r2SCAN predicts that Ca6PdAg5 in Cmmm has an ε′(633 nm) of -11 and an imaginary permittivity ε″ at 633 nm of 7.3.